Computed values

We ran hybrid DFT (HSE06) on monoclinic SrH(OH) (P21/m) and found that its unit cell volume is 114.2 Å³ and its number of formula units Z is 2. When orthorhombic ScCo2Mg (Cmcm) is calculated with MACE-MPA-0 (machine-learned potential), the unit cell volume is 234.0 Å³, the number of atoms in the cell is 16 and the volume per atom is 14.62 Å³. We ran r²SCAN+U+rVV10 on CrF2 (P21/c) and found that its volume of the conventional unit cell is 145.3 Å³, its number of atoms in the cell is 12 and its volume per atom is 12.11 Å³. We ran AM05 on A15 Mo3Ga (Pm-3n) and found that its cell volume is 118.1 Å³ and its number of formula units Z is 2. When Pb3Zn3Se5Te (P3m1) is calculated with DFT-PBEsol, the cell volume V is 361.1 Å³, the number of atoms in the cell is 12 and the volume per atom is 30.10 Å³. We ran r²SCAN+rVV10 on monoclinic IrTaO5 (P21/c) and found that its cell volume (56 atoms) is 623.3 Å³ and its volume per atom is 11.13 Å³. We ran GFN1-xTB (tight binding) on rhombohedral Ge9Si (R3m) and found that its volume of the conventional unit cell (hexagonal axes) is 724.0 Å³, its number of formula units Z is 3 and its volume per atom is 24.13 Å³. We ran r²SCAN+rVV10 on orthorhombic Cu2MnHfS4 (Pmn21) and found that its unit cell volume is 295.7 Å³ and its number of formula units Z is 2. When cubic HfAu2Zn (Fm-3m) is calculated with DFT (LDA), the volume of the conventional unit cell (16 atoms) is 263.8 Å³. We ran DFT (r2SCAN) on K6Ni3Sb2P4 (Cmcm) and found that its unit cell volume (Z = 4) is 1609 Å³. We ran DFT-PBEsol on trigonal PbZnSeTe (P3m1) and found that its cell volume (4 atoms) is 126.1 Å³. When rhombohedral ordered W0.75Mo0.25 (R-3m) is calculated with DFT (r2SCAN), the conventional cell volume (hexagonal axes, 12 atoms) is 190.1 Å³.